Calculations on Heusler TiCu2Al with GAM yield a volume of the conventional unit cell (16 atoms) of 222.8 Å³.